Sr (space group No. 229) by PBEsol → unit cell volume (2 atoms) 101.8 Å³
EuKS4Si (space group No. 4) by PBE+D3 → unit cell volume (14 atoms) 342.2 Å³, volume per atom 24.44 Å³
InP by PBEsol → unit cell volume (Z = 4) 202.7 Å³
ordered Sr0.75Ca0.25 (space group No. 194) by PBEsol → unit cell volume 393.9 Å³, number of atoms in the cell 8
InGaAl2N4 (space group Pm) by LDA → unit cell volume (8 atoms) 93.21 Å³
BaCrH6Na (space group No. 216) by r²SCAN → unit cell volume (36 atoms) 475.2 Å³, volume per atom 13.20 Å³
BaCu2S2 (space group No. 141) by HSE06 → unit cell volume 507.2 Å³, number of formula units Z 4
Sn2SbO6 (space group P42/mnm) by r²SCAN → unit cell volume 226.6 Å³, number of atoms in the cell 18, volume per atom 12.59 Å³
C4O3Ti8 (space group No. 12) by r²SCAN → unit cell volume (30 atoms) 315.9 Å³
Cd8Se7Te (space group No. 156) by PBEsol → unit cell volume 471.1 Å³, number of formula units Z 1
Mn2NbTa3 (space group No. 42) by PBEsol → unit cell volume 372.6 Å³, number of formula units Z 4
La2SSn (space group No. 166) by PBE → unit cell volume (hexagonal axes) 365.4 Å³, number of formula units Z 3
cubic F6Rb2Si by PET-OMAD-S (machine-learned potential) → unit cell volume 599.1 Å³, number of formula units Z 4
O9Pb3SnTi2 (space group No. 65) by r²SCAN → unit cell volume (Z = 2) 380.1 Å³
AuSb2 (space group No. 225) by CHGNet 0.3.0 (machine-learned potential) → unit cell volume (12 atoms) 317.3 Å³
HgMg2SSe2 (space group No. 156) by PET-MAD-S 1.6 (machine-learned potential) → unit cell volume 157.3 Å³, number of formula units Z 1